| Formula | Symmetry | Case | Theory | Remark | Net magnetic moment [μB per atom] |
|---|---|---|---|---|---|
| Tl2Mn2OF5 | I4mm | - | r²SCAN+U | the magnetic order is undecided | 0.9 |
| MnTe | Cmc2₁, #36 | +0.75% strain applied along the [010] axis | PBEsol | - | 0.0 |
| BaF2 | P63mc | - | PBE | - | 0.0 |
| TaVRe₂ | Fm3̄m, #225 | - | r2SCAN | - | 0.0 |
| FePdCl₆ | C2, #5 | - | r²SCAN+U+rVV10 | the magnetic order is undecided | 0.5 |
| potassium red bronze (KMo₃O₉) | - | - | r²SCAN+rVV10 | - | 0.0 |
| LaHBr | R3̄m, #166 | - | vdW-DF3-opt2 | - | 0.0 |
| AuScF₄ | Imma, #74 | - | r2SCAN | - | 0.0 |